Computed values

LiPbBi [F$\bar{4}$3m] by LDA => cell volume (Z = 4) 376.3 Å³, volume per atom 31.36 Å³
Y$_{2}$ZrN$_{3}$ [I4/mmm] by GGA-PBEsol => volume of the unit cell (Z = 2) 159.9 Å³
Ga$_{2}$AlInP$_{4}$ [Amm2] by MACE-MPA-0 (machine-learned potential) => cell volume V 357.1 Å³, number of formula units Z 2
Pd2AgSn [Fm-3m] by GGA-PBEsol => unit cell volume 261.0 Å³, number of atoms in the cell 16
Sr2OI2 [Ibam] by r²SCAN => volume of the unit cell 643.3 Å³, number of atoms in the cell 20, volume per atom 32.17 Å³
face-centered cubic Zr by ADP (force field) => conventional cell volume (4 atoms) 93.54 Å³
La4N3F [Cmmm] by r²SCAN => volume of the conventional unit cell 292.3 Å³, number of formula units Z 2
Ba$_{6}$ZrSe$_{2}$S$_{6}$ [Fm$\bar{3}$m] by PET-OMAD-S+D3(BJ) (machine-learned potential) => unit cell volume 1919 Å³, number of formula units Z 4, volume per atom 31.98 Å³
quadruple perovskite CeCu3Fe4O12 by r²SCAN+U => conventional cell volume (40 atoms) 405.2 Å³
Ag2HgHfSTe3 [Cm] by GGA-PBEsol => cell volume 474.5 Å³, number of formula units Z 2
LiVCl6 [R-3] by r²SCAN+rVV10 => unit cell volume (hexagonal axes, Z = 3) 506.4 Å³
La2Sb2O4I3Br [I4mm] by optB88-vdW => volume of the conventional unit cell (24 atoms) 592.9 Å³, volume per atom 24.71 Å³
Nb$_{6}$C$_{3}$N [R3] by MACE-MPA-0 (machine-learned potential) => unit cell volume (hexagonal axes, 30 atoms) 388.2 Å³, volume per atom 12.94 Å³
LaCeAl2O6 [R32] by r²SCAN+U => unit-cell volume (hexagonal axes) 324.9 Å³, number of atoms in the cell 30
Cd$_{3}$SnO [Pm$\bar{3}$m] by GGA-PBEsol (remark: doubtful) => cell volume V 99.48 Å³, number of formula units Z 1
Mg$_{3}$Zn$_{5}$Se$_{8}$ [Pm] by r²SCAN => conventional cell volume (16 atoms) 384.6 Å³
Zr$_{2}$Au$_{4}$Ag$_{3}$ [C2/m] by HSE => cell volume 328.4 Å³, number of formula units Z 2
Ti2CO [R-3m] by r²SCAN => unit-cell volume (hexagonal axes) 119.9 Å³, number of formula units Z 3
V$_{2}$BS [P6$_{3}$/mmc] by r²SCAN => conventional cell volume (8 atoms) 92.16 Å³
MgInGaO4 [R3m] by r²SCAN => volume of the unit cell (hexagonal axes) 244.7 Å³, number of formula units Z 3
CsCl-type HfOs by GGA-PBEsol => volume of the conventional unit cell 33.37 Å³, number of formula units Z 1
CeCrOSe$_{2}$ [C2/m] by r²SCAN => conventional cell volume 374.4 Å³, number of formula units Z 4
Sn$_{2}$SSe$_{3}$ [Pm] by rVV10 => unit cell volume 157.0 Å³, number of atoms in the cell 6, volume per atom 26.17 Å³
NaZnIn$_{2}$S$_{4}$ [R$\bar{3}$m] by r²SCAN+rVV10 => unit-cell volume (hexagonal axes, Z = 3) 470.4 Å³
Ag$_{6}$SbAsO$_{8}$ [P23] by LDA => volume of the unit cell 225.2 Å³, number of formula units Z 1, volume per atom 14.07 Å³
Fe5Al4 [I4/mmm] by r²SCAN => volume of the unit cell 227.7 Å³, number of formula units Z 2
SrS [R3m] by GGA-PBEsol => cell volume V (hexagonal axes, Z = 6) 320.7 Å³, volume per atom 26.72 Å³
YCo$_{2}$Si$_{2}$ [I4/mmm] by GGA-PBEsol => unit cell volume (10 atoms) 142.1 Å³
Ta$_{2}$WCrP$_{4}$ [P3m1] by SevenNet-l3i5 (machine-learned potential) => cell volume V (8 atoms) 119.2 Å³, volume per atom 14.90 Å³
SrSi2 [P42/mmc] by r²SCAN => unit-cell volume (Z = 4) 276.0 Å³
double perovskite Eu$_{2}$HoTaO$_{6}$ by r²SCAN => volume of the conventional unit cell 276.4 Å³, number of atoms in the cell 20
Ga$_{10}$N$_{8}$AsP [C222] by r²SCAN => volume of the unit cell 523.9 Å³, number of atoms in the cell 40